First-principles data

Compound & Symmetry & Case & Functional & Remark & Result & measured \\
\hline
Ba$_2$RhIrSn$_4$ & Amm2 & - & r²SCAN & - & ρλ along the worst axis 32.6 ×10⁻¹⁶ Ω m² & - \\
elpasolite Cs$_2$NaLaCl$_6$ & Fm$\bar{3}$m & - & r²SCAN+rVV10 shifted to the HSE06 gap & - & n$_∞$ 1.65; electronic dielectric constant 2.73; n(589 nm) 1.67; V$_d$ 46; direct absorption onset at α = 1 μm⁻¹ 6.61 eV; theoretical energy difference ΔE (absorption onset minus band gap) 0.08 eV & - \\
TiGe2O6 & C2/c & at 600 K & r²SCAN & - & κ$_L$ along a 1.6 W m-1 K-1; lattice contribution to the b-axis thermal conductivity 1.6 W m-1 K-1; c-axis phonon thermal conductivity k$_{ph}$ 2.4 W m-1 K-1 & - \\
Ca$_4$AsSeSCl & I$\bar{4}$m2 & [100] axis strained uniaxially by +1% & HSE & - & theoretical E$_g$^dir 2.274 eV & - \\
Sr$_4$Sn$_4$O$_{11}$ & P1 & - & r²SCAN & - & frequency of the most intense Raman mode 507 cm⁻¹; percentage contribution of the strongest mode to the total integrated Raman intensity 20; Raman scattering efficiency of the most intense mode 7900 ×10⁻⁹ per cm per sr; total Raman scattering efficiency 40000 ×10⁻⁹ per cm per sr; average electronic contribution to the dielectric constant 5.06 & - \\
Cu$_7$Al$_2$O$_{10}$ & P$\bar{1}$ & (001) slab & r²SCAN+U+rVV10 & may be polar & surface energy γ 1.3 J/m^2 & - \\
TaFeNiGa & I-4m2 & - & HISS & - & magnetic moment 0.5 μ_B/atom & - \\
Ba$_2$Pd$_3$PtSn$_4$ & P$\bar{4}$m2 & - & r²SCAN & - & ε″ (interband, 0.5 eV) 55; ε″ (interband, 0.75 eV) 54; ε″ (interband, 1 eV) 33; ε″ (interband, 1.25 eV) 25; ε″ (interband, 1.5 eV) 20; ε″ (interband, 2 eV) 11 & - \\
SrSnO$_3$ (001) (orthorhombic perovskite structure) with an Au (111) overlayer & - & - & r²SCAN+rVV10 & this method failed a lab check: a work of adhesion's change between two substrates & work of separation 0.860 J/m^2; metal–substrate work of adhesion W$_a$ (not exceeding 2σ_metal) 0.857 J/m^2; wetting angle 107 deg & - \\
monoclinic IrHoSr$_2$O$_6$ & C2/m, #12 & - & r²SCAN & 4f levels left out & Fermi-level DOS including spin-orbit effects 0.19 per eV per atom & - \\
La2Si2O7 & C2/m & Cl on O's site, site 8j at 0.23 0.14 0.23, in the growth that favours it most & r²SCAN with HSE06 band edges & - & formation energy for E$_F$ in the middle of the band gap 1.87 eV & - \\
Li3Ca2TaS6 & C2/m & - & HSE & - & theoretical band gap 2.2 eV & - \\
C$_{24}$H$_{34}$O$_2$S$_2$ & P$\bar{1}$ & - & r²SCAN+rVV10 shifted to the HSE06 gap & - & n$_∞$ 1.74; electronic dielectric constant 3.03; n(589 nm) 1.79; birefringence in the long-wavelength limit 0.285; birefringence at a wavelength of 589 nm 0.351; V$_d$ 19 & - \\
La$_2$Ni$_2$Pd & P4/mbm & - & r²SCAN & - & elastic constant C$_{11}$ 73.4 GPa; elastic constant C$_{12}$ 74.5 GPa; elastic constant C$_{13}$ 60.5 GPa; elastic constant C$_{33}$ 122 GPa; elastic constant C$_{44}$ 15.9 GPa; elastic constant C$_{66}$ 14.7 GPa & - \\
Nb$_2$W$_8$Mo & C2/m & (001) slab, 20.5 Å slab & GGA-PBEsol & - & D(E) averaged from about 0.2 eV below to about 0.2 eV above E$_F$ 0.613 states/eV per atom & - \\
Rb$_2$Tl$_2$GeO$_4$ & P2$_1$/m & - & r²SCAN+rVV10 & - & formation energy relative to the convex hull 0.0 meV/atom; cohesive energy per atom 3.95 eV atom⁻¹; crystal density 6.56 g/cm^3; heat of formation with spin-orbit effects included -1.502 eV atom⁻¹ & - \\
grossular garnet Ca$_3$Al$_2$Si$_3$O$_{12}$ & - & - & r²SCAN & - & theoretical smallest direct gap 5.87 eV & - \\
Rb$_4$Pu$_3$O$_{10}$ & P2$_1$/c & - & r²SCAN+U & - & mean Bader charge on rubidium atoms 0.85 e; mean Bader charge on plutonium atoms 2.59 e; mean Bader charge on oxygen atoms -1.12 e & - \\
rhombohedral Y$_2$C (0001) grown on antifluorite Na$_2$Te (111) & - & - & r²SCAN+rVV10 & this method failed a lab check: work of separation & work of separation 0.34 J/m^2 & - \\
La$_8$Au$_2$Si & C2/m & - & r²SCAN & - & D(E$_F$) 0.93 per eV per atom & - \\
t-HfO$_2$ & - & - & r²SCAN & - & lowest zone-center optical phonon frequency (negative if imaginary) 68.50 cm⁻¹; lattice contribution to the c-axis thermal conductivity at 300 K 3.756 W m-1 K-1 & HfO2 (phase not stated): thermal conductivity = 1.14 W/(m K) (298 to 698 K) \\
Nb$_8$AlCr$_3$Mo$_4$ & Pm$\bar{3}$m & - & TPSS & - & D(E) averaged from about 0.4 eV below to about 0.4 eV above E$_F$ 0.935 states/eV per atom & - \\
HgCd$_3$Te$_4$ & I$\bar{4}$2m & Te-on-Hg antisite ($\mathrm{Te_{Hg}}$) & HSE & - & E(+2/+1) - E$_{VBM}$ 0.17 eV; E$_{CBM}$ - E(+2/+1) 0.98 eV; E(+1/0) - E$_{VBM}$ 0.38 eV; E$_{CBM}$ - E(+1/0) 0.77 eV & - \\
scheelite-type BaMoO4 & I41/a & at 600 K & r²SCAN & - & phonon frequency below which 50% of the heat is carried 50 cm⁻¹; phonon frequency below which 90% of the heat is carried 193 cm⁻¹ & - \\